Simulation summary

hexagonal ZrCu (P-6m2)
functional: PET-OMat-S (machine-learned potential)
unit cell volume: 35.94 Å³
number of atoms in the cell: 2

orthorhombic Ga4PAsSb2 (Amm2)
functional: SevenNet-0 (machine-learned potential)
conventional cell volume: 412.5 Å³
number of formula units Z: 2
volume per atom: 25.78 Å³

trigonal TlAgCeF6 (P-31c)
functional: r²SCAN
cell volume (Z = 2): 372.8 Å³

monoclinic Sr4Sn4AsP3 (Cm)
functional: PBEsol
cell volume: 664.4 Å³
number of formula units Z: 2

gamma-AlO(OH) (Cmc21)
functional: r²SCAN+rVV10
cell volume: 126.7 Å³
number of atoms in the cell: 16
volume per atom: 7.920 Å³

monoclinic K3LiIrO4 (C2/c)
functional: r²SCAN
unit cell volume: 586.8 Å³
number of atoms in the cell: 36
volume per atom: 16.30 Å³

monoclinic MgTi5O10 (P21/m)
functional: r²SCAN+U
conventional cell volume (Z = 2): 370.2 Å³

KAlBiH (P3m1)
functional: WC
volume of the unit cell (4 atoms): 103.5 Å³